First-principles data

According to r2SCAN, TiMnFeGe (F-43m) has a unscreened plasma energy of free electrons of 3.02 eV, a lowest plasmon of 17.30 eV, a sunlight absorbed by an opaque piece of 48 %, a daylight through a 10 nm film of 20 % and a mean interband ε2 from 800 to 2500 nm of 26.
At the HSE06 + spin-orbit coupling level, holes in the valence band of CoSiTa (Pnma) shows a Seebeck coefficient at 300 K (doping 1e+18 per cm³) of 10 μV/K, a Seebeck coefficient at 300 K (doping 1e+19 per cm³) of 10 μV/K, a Seebeck coefficient at 300 K (doping 1e+20 per cm³) of 12 μV/K and a Seebeck coefficient at 300 K (doping 1e+21 per cm³) of 12 μV/K.
At the r2SCAN level, CrMnSi₄ (P6₂22) shows a bulk modulus of 203 GPa.
At the r2SCAN+U level, Mg3FeAl8Si10O36 (C2) shows a distance to the next valence band of its spin of 1.78 eV and a distance to the valence top of the other spin of 1.37 eV.
According to r2SCAN+rVV10, AgTe₄Y₅(110) (I4/m) (Te-terminated, with Y beneath) has a work function of 3.28 eV.
According to r2SCAN, PTi₃ (I4̄) has a states at the Fermi level per eV per atom of its element (Ti 3d) of 0.74 and a states at the Fermi level per eV per atom of its element (P 3p) of 0.052.
According to PBEsol+DMFT, Au₂MnSe₄Si (I4̄2m) has a largest lasting moment of a d shell in the paramagnet of 4.779 μB and a largest instantaneous moment of a d shell of 4.803 μB.
According to r2SCAN+U, Fe₂H₃KMo₂O₁₀ (C2/m) has a field gradient Vzz (Mo) of -2.39 ×10²¹ V/m², a field gradient's asymmetry (Mo) of 0.07, a quadrupole coupling size (Mo) of 1.27 MHz and a highest NQR line (Mo) of 0.381 MHz.
According to r2SCAN, FLaO₄W (C2/m) has a distance to the next valence band of 0.10 eV.
According to r2SCAN+U, Cd₂FeGeO₄ (P1) has a vibrational free energy (50 K) of 52 meV/atom, a vibrational free energy (100 K) of 48 meV/atom, a vibrational free energy (200 K) of 33 meV/atom, a vibrational free energy (600 K) of -105 meV/atom and a vibrational free energy (1000 K) of -311 meV/atom.
According to r2SCAN+SOC, AgAl₄ (R3̄m) has a volume of 16.2 Å³/atom.
According to r2SCAN, AgSr₃Zn (P2₁/m) has an elastic constant (C11) of 32.4 GPa, an elastic constant (C12) of 20.2 GPa, an elastic constant (C13) of 15.5 GPa, an elastic constant (C22) of 36.8 GPa, an elastic constant (C23) of 19.3 GPa and an elastic constant (C33) of 27.9 GPa.